DFT results

When Ta4CoP (I422) is calculated with r²SCAN, the average Bader charge of Ta is 0.72 e, the average Bader charge of Co is -1.19 e and the average Bader charge of P is -1.70 e.
When Ca3Mn2CmO8 (P4mm) is calculated with r²SCAN+U, the average Bader charge of Ca is 1.59 e, the average Bader charge of Mn is 1.90 e, the Bader partial charge averaged over Cm sites is 2.07 e and the average Bader charge of O is -1.33 e.
When VCoAl5 (P4/mmm) is calculated with r²SCAN, the average Bader charge of V is 0.43 e, the average Bader charge of Co is -3.90 e and the average Bader charge of Al is 0.69 e.
We ran r²SCAN on MgInGa4 (F-43m) and found that its average Bader charge of Mg is 1.51 e, its average Bader charge of In is 0.02 e and its average Bader charge of Ga is -0.38 e.